DFT results

Compound & Space group & System & Method & Remark & Result & experiment \\
\hline
Mn3K2F8 & C2/m, No. 12 & - & r2SCAN+U & - & Curie point Tc 6.7 K; mean-field transition temperature TMF 16 K; TCW 16 K; spin-wave bandwidth 3.2 meV; spin-wave stiffness coefficient 1.2 meV Å²; Aex 0.03 pJ/m & - \\
Pd4Mg4LiGeSb3 & Pmm2, No. 25 & - & r2SCAN+rVV10 & - & minimum plasma energy over polarizations 3.64 eV; ratio of the second-largest to the largest principal plasma energy 0.75; planar-surface αs 38 %; luminous transmittance in daylight (10 nm film) 80 %; quasi-static Q_LSPR (−ε1/ε2) at 633 nm 1.20; R at 633 nm 55 % & - \\
ordered Mg0.2Cd0.2Hg0.6S & R3m, No. 160 & -1.5% biaxial strain in the (10-10) plane & HSE06 & - & theoretical direct band gap 1.100 eV & - \\
BiSrCs & P4/nmm, No. 129 & at 3 GPa & HSEsol & - & theoretical direct band gap 1.621 eV; harmonic average of the effective mass of holes over crystal directions 0.775 m_0; 50th-percentile optical transition energy 3.813 eV & - \\
IrIn2 & Fm-3m & - & LDA & - & frequency of the lowest Γ-point optical mode (negative values denote imaginary frequencies) 152.9 1/cm & - \\
W3Mo & I4/mmm & - & r²SCAN & - & dNN(W–Mo) 2.74 Å; first-neighbor distance r(W–W) 2.74 Å & - \\
CoSrP & P4/nmm, No. 129 & - & r2SCAN+rVV10 & - & dNN(Co–P) 2.21 Å; dNN(Sr–P) 3.09 Å & - \\
wurtzite InN & P63mc & V on In's site & r2SCAN with HSE06 band edges & further charges may be stable; Its formation energy is below zero at every Fermi level, so either the crystal takes up this defect in bulk, or a competing phase that would limit it isn't listed & E(2+/+) - E_VBM 0.66 eV; E_CBM - E(2+/+) 0.02 eV & - \\
Pd2P & Pnma, No. 62 & - & r²SCAN & - & Pd 4d partial density of states at the Fermi level per eV per Pd atom 0.34; P 3p partial density of states at the Fermi level per eV per P atom 0.48 & - \\
CsRb2ZnH5 & I4/mcm & - & r²SCAN & - & r²SCAN bandgap excluding SOC 3.28 eV & - \\
CaAuScTe3 & P21/m & - & r2SCAN+rVV10 & - & bulk modulus B0 46 GPa & - \\
Cu3O6As & Cmc21, No. 36 & - & r²SCAN & - & atomic volume 12.2 Å³/atom & - \\
USb2O6 & C2/m & - & HSE06 & - & theoretical band gap energy Eg of the free-standing monolayer 3.79 eV & - \\
Pb4Ge3Sn & R3m & - & LDA & - & ΔEf 0.24 eV/atom & - \\
Al0.1875Ga0.8125N/AlN on AlN(0001) & - & - & HSE06+SOC & - & conduction band discontinuity ΔEc (positive if higher in AlN) 1.219 eV; theoretical band gap of Al0.1875Ga0.8125N 3.693 eV; theoretical band gap of AlN 5.636 eV & - \\
WC-type molybdenum monocarbide & - & - & r²SCAN & - & theoretical band-gap energy 0.00 eV & MoC (NaCl type, Fm-3m): band gap = 0 eV (a metal, no gap) \\
R-3c Ni3C(01-12) on P42/mnm GeO2(110), fit 2 & - & - & r2SCAN+rVV10 & - & shortest nearest-neighbor distance across the interface 1.86 Å; dipole potential step across the interface -1.57 eV & - \\
IrYSr3O6 & R-3c, No. 167 & - & r²SCAN & - & square root of the per-axis mean-square displacement (MSD) of Sr at 298 K 0.075 Å; square root of the per-axis mean-square displacement (MSD) of Y at 298 K 0.064 Å; square root of the per-axis mean-square displacement (MSD) of Ir at 298 K 0.055 Å; square root of the per-axis mean-square displacement (MSD) of O at 298 K 0.082 Å & - \\
FeAl3Si2(001) (Pbcn) contact on SiB3(100) (Imma) & - & - & r2SCAN+rVV10 with HSE06 band edges & this method failed a lab check: a barrier's change between two metals on one substrate & Schottky barrier to the conduction band 1.08 eV; Schottky barrier to the valence band 1.11 eV & - \\
Ba4GeS5 & I4, No. 79 & at 2 GPa & GGA-PBEsol & - & frequency of the lowest Γ-point optical mode (negative values denote imaginary frequencies) -42.02 1/cm; mean clamped-ion dielectric constant 6.054; direction-averaged n(0) 2.461; signed birefringence (nε − nω) -0.121 & - \\
ruthenium(IV) oxide (RuO2) & P42/mnm, No. 136 & point defect V_O^×, O-rich & r²SCAN & - & unrelaxed defect formation energy 4.07 eV; ΔM_tot 0.8 Bohr magnetons & - \\
Zn7Ca2F18 & P-1, No. 2 & - & r²SCAN & - & bulk modulus B0 66 GPa & - \\
cubic perovskite NiAgF3 & - & - & r2SCAN+U & - & ΔEf -1.84 eV/atom & - \\
magnesium selenite (MgSeO3) & Pnma, No. 62 & point defect N_O, site 4c at 0.07 0.25 0.82 & r2SCAN with HSE06 band edges & - & photoluminescence linewidth at 300 K for recombination of a conduction-band electron with the defect in charge state 0 0.61 eV & - \\